Calculated properties

Within PBEsol, with HSE06's band energies, silver gallium aluminum selenide (Ag2GaAlSe4) (#82) is found to have a relative contribution of acoustic phonons to the resistivity for conduction electrons, to the nearest 5 per cent of 0.00 %, a momentum relaxation time τ_m of electrons of 70 fs, a μ_e (best axis, full e–ph matrix elements) of 820 cm²/(V s), an absolute value of the Seebeck coefficient S at n = 10¹⁸ cm⁻³ (n-type, same model) of 230 μV K⁻¹, a DOS effective mass m*_d of electrons with HSE06 band energies of 0.15 m_0 and a μ_e ⊥ c (tetragonal, trigonal or hexagonal) of 760 cm²/(V s).